First-principles data

bixbyite In2O3 (space group Ia-3)
functional: PET-OMat-S+D3(BJ) (machine-learned potential)
cell volume V (Z = 16): 1073 Å³

Hf4CoNi3Si4 (space group Pmm2)
functional: r²SCAN+rVV10
cell volume V (12 atoms): 193.0 Å³
volume per atom: 16.08 Å³

hexagonal Cd₂HgS₃ (space group P6₃mc)
functional: Stillinger-Weber (force field)
cell volume V: 299.2 Å³
number of formula units Z: 2

tetragonal GeO₂Sn (space group P4/nmm)
functional: LDA
cell volume V: 118.7 Å³
number of formula units Z: 2
volume per atom: 14.84 Å³

trigonal Cd₂MgSSe₂ (space group P3m1)
functional: B3LYP
cell volume V: 133.6 Å³
number of atoms in the cell: 6

tetragonal Al₄ScTa₂ (space group I4/mmm)
functional: PBEsol
cell volume V (14 atoms): 244.2 Å³
volume per atom: 17.44 Å³

monoclinic HgLi₂Se₃SiTe (space group Cm)
functional: PBEsol
cell volume V (Z = 2): 398.2 Å³
volume per atom: 24.89 Å³

In2LuAlSe4S2 (space group P1)
functional: r²SCAN+SOC
cell volume V: 235.4 Å³
number of formula units Z: 1

orthorhombic AlAu₄Ti (space group Cmmm)
functional: HSEsol
cell volume V: 192.8 Å³
number of atoms in the cell: 12
volume per atom: 16.07 Å³

orthorhombic Au₂GaIn₃Ti₂ (space group Fmmm)
functional: PBEsol
cell volume V: 575.9 Å³
number of formula units Z: 4

Ca2Rh2Sb (space group C2/c)
functional: r²SCAN+rVV10
cell volume V: 432.6 Å³
number of formula units Z: 4
volume per atom: 21.63 Å³

tetragonal Ge₂SiZr (space group P4̄m2)
functional: PBE
cell volume V: 102.2 Å³
number of formula units Z: 1
volume per atom: 25.55 Å³

Pb4MgS3Se2 (space group I4mm)
functional: PET-OMAD-S (machine-learned potential)
cell volume V (Z = 2): 507.8 Å³

D019 Co₃Ti (space group P6₃/mmc)
functional: MEAM (force field)
cell volume V: 92.67 Å³
number of atoms in the cell: 8

Cu2HfO3 (space group P-1)
functional: r2SCAN
cell volume V: 866.9 Å³
number of atoms in the cell: 72
volume per atom: 12.04 Å³

cubic strontium fluoride
functional: PBE+D3(BJ)
cell volume V (12 atoms): 196.8 Å³